Calculated properties

Q: What does PBEsol give for neutral chromium on the titanium site (Cr_Ti) in Ti2Cr2CN3 (R-3m) (32 atoms per supercell)?
A: The density of states within about 0.4 eV of the Fermi level is 0.644 states/eV per atom, the spin polarisation near the Fermi level is 31.42 %, the net spin moment of the cell is 10.85 μB and the largest spin moment on one atom is 1.795 μB.

Q: What does HSE06 give for germanium at the carbon position (Ge_C) (next to 6 V) in NbVC (P3m1) (1 out of 12)?
A: The density of states within about 0.4 eV of the Fermi level is 0.373 states/eV per atom.

Task: estimate the HSE06 result for Mn9Co2Pt (P-3m1).
Answer: density of states within about 0.4 eV of the Fermi level 0.788 states/eV per atom

Task: estimate the LDA result for PtBr3 (P321).
Answer: density of states within about 0.4 eV of the Fermi level 0.594 states/eV per atom

Task: estimate the r²SCAN+D4 result for BaLuP2O8 (P-3m1) ((0001) in-plane biaxial strain of -1%).
Answer: density of states within about 0.4 eV of the Fermi level 0.763 states/eV per atom, energy relative to the unstrained cell 1.479 meV/atom and mean in-plane stress, positive in tension -1.602 GPa

Q: What does r²SCAN+rVV10 give for Ti5Ni7 (P-3m1)?
A: The density of states within about 0.4 eV of the Fermi level is 1.173 states/eV per atom.

Q: What does PBEsol give for iron at the cobalt position (Fe_Co) (site 2 of 3) in Co5Al4Ge (P4/mmm) (1 out of 20)?
A: The density of states within about 0.4 eV of the Fermi level is 0.508 states/eV per atom, the spin polarisation near the Fermi level is 11.01 %, the net spin moment of the cell is 4.395 μB and the largest spin moment on one atom is 0.540 μB.

Task: estimate the r²SCAN+SOC result for Y2Sc (Cmcm).
Answer: density of states within about 0.4 eV of the Fermi level 1.660 states/eV per atom

Task: estimate the LDA result for Ga2PN (P4/mmm).
Answer: density of states within about 0.4 eV of the Fermi level 0.389 states/eV per atom and highest zone-centre vibration of the computed cell 406.2 cm⁻¹

Task: estimate the r2SCAN result for TaWAl6 (Cmmm).
Answer: density of states within about 0.4 eV of the Fermi level 0.348 states/eV per atom and energy of mixing from TaAl3 and WAl3 in the I4/mmm structure -4.841 meV/atom

Task: estimate the r2SCAN result for NbFeNi2 (I4/mmm).
Answer: density of states within about 0.4 eV of the Fermi level 0.644 states/eV per atom, spin polarisation near the Fermi level -40.66 % and largest spin moment on one atom 2.525 μB

Task: estimate the HSE06 result for the neutral oxygen interstitial (O_i) in Ge3Sb2Se3Te3 (P1) (33 atoms per supercell).
Answer: density of states within about 0.4 eV of the Fermi level 0.207 states/eV per atom

Q: What does r²SCAN+D3(BJ) give for TaW3Se7Te (P3m1)?
A: The density of states within about 0.4 eV of the Fermi level is 0.242 states/eV per atom.

Q: What does r²SCAN+SOC give for W2Mo2Si7Ge (I4mm) (external pressure of 3 GPa)?
A: The density of states within about 0.4 eV of the Fermi level is 0.104 states/eV per atom.

Task: estimate the HSE06 result for Ta2WSe4Te2 (P3m1) (remark: doubtful: the cell's symmetry or starting geometry may have kept it from a lower structure).
Answer: density of states within about 0.4 eV of the Fermi level 0.457 states/eV per atom

Q: What does PBEsol give for Mg2FeTaN4 (P2/m) (remark: not the ground state)?
A: The density of states within about 0.4 eV of the Fermi level is 0.419 states/eV per atom.